First-principles data

At the r2SCAN level, tetragonal CaIr2GaSi (P4/nmm) shows a volume of the unit cell (10 atoms) of 172.3 Å³.
According to PBE, cubic CuZr (Pm-3m) has a volume of the unit cell of 35.03 Å³ and a number of formula units Z of 1.
According to HSEsol, Li2Tl2GeTe4 (Fmm2) has a volume of the unit cell of 1018 Å³ and a number of atoms in the cell of 36.
According to LDA, cuprite (dicopper oxide) has a volume of the unit cell of 72.51 Å³ and a number of atoms in the cell of 6.
According to r2SCAN, rhombohedral Sc8AsP3Se4 (R-3m) has a volume of the unit cell (hexagonal axes) of 952.0 Å³ and a number of formula units Z of 3.
According to r2SCAN+rVV10, orthorhombic CuInSe2 (copper indium selenide) (Cmmm) has a volume of the unit cell of 407.5 Å³ and a number of atoms in the cell of 16.
According to r2SCANh, rhombohedral Ga7P3As3Sb (R3m) has a volume of the unit cell (hexagonal axes) of 937.9 Å³ and a number of formula units Z of 3.
At the r2SCAN+rVV10 level, ScZrF7 (P21) shows a volume of the unit cell (Z = 2) of 236.7 Å³.
According to PBEsol, trigonal BaIn2Si2O8 (P-3) has a volume of the unit cell of 218.0 Å³ and a number of formula units Z of 1.
According to PET-OMat-S (machine-learned potential), cubic V2MoRu (Fm-3m) has a volume of the unit cell (16 atoms) of 223.6 Å³.
At the PBEsol level, tetragonal Y2TeO6 (I-42m) shows a volume of the unit cell of 254.6 Å³ and a number of atoms in the cell of 18.
According to PET-MAD-S 1.6 (machine-learned potential), tetragonal SrIn4 (I4/mmm) has a volume of the unit cell of 290.1 Å³ and a number of formula units Z of 2.
At the r2SCAN level, rhombohedral PbMg(BO3)2 (R-3) shows a volume of the unit cell (hexagonal axes, Z = 3) of 304.2 Å³.
According to PBEsol, La3Y5Ge3Se5 (Cm) has a volume of the unit cell (32 atoms) of 819.0 Å³.
At the r2SCAN+rVV10 level, monoclinic HfGeTe4 (C2/m) shows a volume of the unit cell of 791.3 Å³ and a number of atoms in the cell of 24.
At the LDA level, rhombohedral GaVGe2 (R3m) shows a volume of the unit cell (hexagonal axes, 12 atoms) of 191.0 Å³.